CoCuGa2 (I-4m2)
functional: PBEsol
conventional cell volume: 98.04 Å³
number of formula units Z: 2

Ce$_3$Be$_3$Al$_2$O$_{12}$ (Ia$\bar{3}$d)
functional: r²SCAN
cell volume: 1642 Å³
number of atoms in the cell: 160
volume per atom: 10.26 Å³

BaCu$_2$Ge (P6$_3$/mmc)
functional: r²SCAN
unit cell volume: 176.5 Å³
number of formula units Z: 2
volume per atom: 22.06 Å³

CaO
functional: HSE06
volume of the conventional unit cell: 110.2 Å³
number of atoms in the cell: 8
volume per atom: 13.78 Å³

Ag$_3$VO$_4$ (P$\bar{4}$3m)
functional: r²SCAN
unit cell volume: 121.7 Å³
number of atoms in the cell: 8
volume per atom: 15.21 Å³

Au2AgZn (P4mm)
functional: PBEsol
unit cell volume (Z = 1): 64.27 Å³

Mg3Cd2ZnSe6 (P-4m2)
functional: r²SCAN
cell volume (12 atoms): 317.9 Å³
volume per atom: 26.49 Å³

La$_2$Tm$_3$Ru$_2$ (C2/c)
functional: r²SCAN
volume of the unit cell (Z = 4): 740.3 Å³

HfMoO$_4$(SeO$_3$) (P3)
functional: r²SCAN
cell volume V (Z = 1): 181.9 Å³
volume per atom: 18.19 Å³

Na$_2$SnZrSeS$_3$ (Pm)
functional: HSE06
cell volume (8 atoms): 183.1 Å³
volume per atom: 22.88 Å³

Rb (Im-3m)
functional: MACE-MPA-0 (machine-learned potential)
unit cell volume (2 atoms): 176.8 Å³
volume per atom: 88.41 Å³

Mo$_2$TeSe$_3$ (C2/m)
functional: MACE-MPA-0+D3(BJ) (machine-learned potential)
unit cell volume: 516.3 Å³
number of formula units Z: 4
volume per atom: 21.51 Å³

YFe (Cmcm)
functional: r²SCAN
conventional cell volume: 176.6 Å³
number of atoms in the cell: 8

ordered CsPbCl$_{2.5}$Br$_{0.5}$ (Cmmm)
functional: PET-OMAD-S (machine-learned potential)
unit cell volume (20 atoms): 727.9 Å³

CaTiPt2Al (I-4m2)
functional: HSE06
cell volume: 192.4 Å³
number of atoms in the cell: 10
volume per atom: 19.24 Å³

Sc5IrAu2 (Pbam)
functional: r²SCAN
cell volume V: 323.5 Å³
number of atoms in the cell: 16